First-principles data

| formula | space group | method | absorption cross section per unit volume of a small sphere in water from 400 to 700 nm [μm²/μm³] | absorption cross section per unit volume of a small sphere in water from 700 to 1350 nm [μm²/μm³] |
|---|---|---|---|---|
| hexagonal LaIr3Ga2 | P6/mmm | DFT (r2SCAN) | 20 | 4.1 |
| cubic Co3Al3Si4 | Im-3m | DFT (r2SCAN) | 12 | 6.2 |
| MoPt2Ge2Si | Pmc21 | DFT (r2SCAN) | 9.0 | 3.7 |
| orthorhombic WRhB | Cmcm | DFT (r2SCAN) | 10 | 3.0 |
| tetragonal Ba2IrPtGe | P4/nmm | DFT (r2SCAN) | 13 | 7.9 |
| monoclinic YRh8P2 | C2/m | DFT (r2SCAN) | 14 | 3.1 |
| tetragonal ThCo2Ge2 | I4/mmm | DFT (r2SCAN) | 13 | 8.5 |
| ScNb2Ga4 | I4/mmm | DFT (r2SCAN) | 12 | 5.7 |
| orthorhombic Ag4AuZn | Amm2 | DFT (r2SCAN) | 27 | 1.4 |
| orthorhombic CaPdZn3 | Cmcm | DFT (r2SCAN) | 25 | 2.7 |
| orthorhombic Ag5Au6Sb | Immm | DFT (r2SCAN) | 23 | 2.6 |
| orthorhombic YNi5Al7 | Imm2 | DFT (r2SCAN) | 15 | 5.2 |